Simulation summary

At the r²SCAN level, monoclinic BiCuIO6 in C2/c shows an energy above hull (E_hull) of 6 meV/atom, an energy of cohesion of 3.41 eV atom⁻¹, a mass per unit volume of 7.03 g/cm³ and a ΔEf with SOC of -0.624 eV atom⁻¹. According to r²SCAN, rhombohedral Y4MgZnAl2 in R-3m (remark: metallic, and in good metals electrons carry most of the heat) has a bulk-to-shear modulus ratio of 1.47, a longitudinal sound velocity vL of 5.23 km/s, a shear sound velocity of 3.12 km/s, an average elastic wave velocity vm of 3.45 km/s, a Debye temperature (ΘD) of 356 K and a minimum lattice thermal conductivity of 0.77 W/mK. At the r²SCAN level, orthorhombic Ta5Co in Cmmm shows a bare conduction-electron plasma energy Ep of 5.57 eV, a minimum unscreened ħω_p over polarizations of 4.94 eV, a lowest plasmon energy ħω_pl of 21.74 eV, a −Re(ε)/Im(ε) at a wavelength of 633 nm of 0.21, an αs (opaque sample) of 35 % and a VLT (10 nm film) of 21 %. At the r²SCAN level, Pb4TiO6 in Cc shows a bulk elastic modulus of 33 GPa. At the r2SCAN + spin-orbit coupling level, holes in BaB2Se6 in Cmce shows a maximum PF/τ at 300 K of 4.3 ×10¹⁰ W/(m K² s), a maximum PF/τ at 600 K of 12 ×10¹⁰ W/(m K² s) and a maximum PF/τ at 900 K of 16 ×10¹⁰ W/(m K² s). At the r²SCAN level, the (001) tetragonal Ba2InGa4Al3 surface in P-4m2 (outermost layer half a plane of Ba, subsurface Ga) shows a work function Φ of 2.45 eV. According to rev-vdW-DF2+SOC, 1T-VTe2 (uniaxial ε_[0001] = +1%, ε⊥ = 0) has a magnetic moment per atom of 0.26 μB per atom. According to r²SCAN, monoclinic CuInMo2O8 in C2/c (at 300 kelvin) has a Λ_median of heat-carrying phonons of 15 nm, a median group speed of heat-conducting phonon modes of 2.6 km/s and a median relaxation time τ of the heat carriers of 5.7 ps. According to r2SCAN+rVV10, orthorhombic La3SnS2 in Immm has a volume-normalized absorption cross section of a small nanosphere in water (400–700 nm) of 19 μm²/μm³ and a volume-normalized absorption cross section of a small nanosphere in water (700–1350 nm) of 10 μm²/μm³. According to WC, tetragonal Mn2RuAuSb2 in P-4m2 (uniaxial strain ∥ [110]: +3%) has a magnetic moment per atom of 1.18 μB per atom. According to HSE06, triclinic K2Mn(SO4)2·2H2O in P-1 has a site-resolved spin magnetic moment of Mn of 4.30 Bohr magnetons. According to TPSSh, monoclinic Mg6Te5Se in C2/m has a computed smallest valence-to-conduction band gap at the same k-point of 1.263 eV.